First-principles data

Pd2SnY2 (C2/c, No. 15) by r²SCAN -> width of the hyperbolic frequency range 0.00 eV, mean ε2 over 800–2500 nm (interband only, no Drude term) 40
CuGa5Mg4 (I4, No. 79) by r²SCAN -> width of the hyperbolic frequency range 0.00 eV, mean ε2 over 800–2500 nm (interband only, no Drude term) 45
Bi2SeY3 (Immm, No. 71) by r²SCAN+rVV10 -> width of the hyperbolic frequency range 0.00 eV, mean ε2 over 800–2500 nm (interband only, no Drude term) 3.8
CaMgGa (P-62m) by r²SCAN -> width of the hyperbolic frequency range 0.00 eV, mean ε2 over 800–2500 nm (interband only, no Drude term) 25
Pd2PtZn8 (C2/m, No. 12) by r²SCAN -> width of the hyperbolic frequency range 0.00 eV, mean ε2 over 800–2500 nm (interband only, no Drude term) 27
ordered Mg0.5Zn0.5Al7 (Amm2, No. 38) by r²SCAN -> width of the hyperbolic frequency range 0.00 eV, mean ε2 over 800–2500 nm (interband only, no Drude term) 97
As2Bi2Pd7Sn (I4/mmm, No. 139) by r²SCAN -> width of the hyperbolic frequency range 0.04 eV, mean ε2 over 800–2500 nm (interband only, no Drude term) 47
Ga2MgPd4Y (P4/mmm, No. 123) by r²SCAN -> width of the hyperbolic frequency range 0.00 eV, mean ε2 over 800–2500 nm (interband only, no Drude term) 17
Al3RuZr2 (R-3m, No. 166) by r²SCAN -> width of the hyperbolic frequency range 0.00 eV, mean ε2 over 800–2500 nm (interband only, no Drude term) 45
CuGa2LaPt (P4/nmm, No. 129) by r²SCAN -> width of the hyperbolic frequency range 0.00 eV, mean ε2 over 800–2500 nm (interband only, no Drude term) 38
H5IrY (Immm, No. 71) by r²SCAN -> width of the hyperbolic frequency range 1.97 eV, mean ε2 over 800–2500 nm (interband only, no Drude term) 0.17
BaCu2S3 (Immm, No. 71) by r²SCAN -> width of the hyperbolic frequency range 0.69 eV, mean ε2 over 800–2500 nm (interband only, no Drude term) 8.3
Ti4SiN2 (Cmcm) by r²SCAN -> width of the hyperbolic frequency range 0.00 eV, mean ε2 over 800–2500 nm (interband only, no Drude term) 41
GdPd2Th (Amm2, No. 38) by r²SCAN -> width of the hyperbolic frequency range 0.00 eV, mean ε2 over 800–2500 nm (interband only, no Drude term) 33
La2Pd4CuSn3 (P-4m2) by r²SCAN -> width of the hyperbolic frequency range 0.00 eV, mean ε2 over 800–2500 nm (interband only, no Drude term) 30
Pt2Zn (Pnma, No. 62) by r²SCAN -> width of the hyperbolic frequency range 0.00 eV, mean ε2 over 800–2500 nm (interband only, no Drude term) 58
BiMgO6Te (P-31c, No. 163) by r²SCAN -> width of the hyperbolic frequency range 0.00 eV, mean ε2 over 800–2500 nm (interband only, no Drude term) 0.63
Rh5SnZn2 (I4/mmm, No. 139) by r²SCAN -> width of the hyperbolic frequency range 0.00 eV, mean ε2 over 800–2500 nm (interband only, no Drude term) 55
Cu3GeNi4 (Pmma, No. 51) by r²SCAN -> width of the hyperbolic frequency range 0.00 eV, mean ε2 over 800–2500 nm (interband only, no Drude term) 45
GaLa2Pd4Sn3 (P-4m2, No. 115) by r²SCAN -> width of the hyperbolic frequency range 0.00 eV, mean ε2 over 800–2500 nm (interband only, no Drude term) 30
Mg6PdRh2 (P-3m1, No. 164) by r²SCAN -> width of the hyperbolic frequency range 0.00 eV, mean ε2 over 800–2500 nm (interband only, no Drude term) 36
Ag8Ca3Mg (R3m, No. 160) by r²SCAN -> width of the hyperbolic frequency range 0.00 eV, mean ε2 over 800–2500 nm (interband only, no Drude term) 34
CoRh2 (P4/nmm, No. 129) by r²SCAN -> width of the hyperbolic frequency range 0.00 eV, mean ε2 over 800–2500 nm (interband only, no Drude term) 82
AlAu2GaSr (P4/nmm, No. 129) by r²SCAN -> width of the hyperbolic frequency range 0.00 eV, mean ε2 over 800–2500 nm (interband only, no Drude term) 37